Simulation summary

Ba2InAl4Ge3 (#115)
functional: DFT (r2SCAN)
electronic DOS at the Fermi energy: 0.34 per eV per atom

Rh2IrIn4 (#166)
functional: DFT (r2SCAN)
electronic DOS at the Fermi energy: 0.47 per eV per atom

Cs2YCd3F12 (#166)
functional: DFT (r2SCAN)
electronic DOS at the Fermi energy: 0.26 per eV per atom

Sr3Pd4Zn2 (#12)
functional: DFT (r2SCAN)
electronic DOS at the Fermi energy: 0.43 per eV per atom

Fr2NaAu2 (C2/c)
functional: DFT (r2SCAN)
electronic DOS at the Fermi energy: 0.38 per eV per atom

Sc2Ta4Sn3C3 (#15)
functional: DFT (r2SCAN)
electronic DOS at the Fermi energy: 0.41 per eV per atom

Ba2SrPt4Sn3 (#115)
functional: DFT (r2SCAN)
electronic DOS at the Fermi energy: 0.52 per eV per atom

Ba8IrPt3 (#166)
functional: r2SCAN+rVV10
electronic DOS at the Fermi energy: 0.47 per eV per atom

Ni2PtP (#63)
functional: DFT (r2SCAN)
electronic DOS at the Fermi energy: 0.38 per eV per atom

Y2Ga2Ge (#12)
functional: DFT (r2SCAN)
electronic DOS at the Fermi energy: 0.43 per eV per atom

UPSe (#129)
functional: DFT (r2SCAN)
electronic DOS at the Fermi energy: 0.63 per eV per atom

FeCo6Rh (#38)
functional: DFT (r2SCAN)
electronic DOS at the Fermi energy: 0.60 per eV per atom

YbFe2O4 (#12)
functional: r2SCAN+U
electronic DOS at the Fermi energy: 0.68 per eV per atom

Sr2PdGe2 (#12)
functional: DFT (r2SCAN)
electronic DOS at the Fermi energy: 0.50 per eV per atom

Ca5In2Sn (#140)
functional: DFT (r2SCAN)
electronic DOS at the Fermi energy: 0.64 per eV per atom

ScNi5P2 (Immm)
functional: DFT (r2SCAN)
electronic DOS at the Fermi energy: 0.65 per eV per atom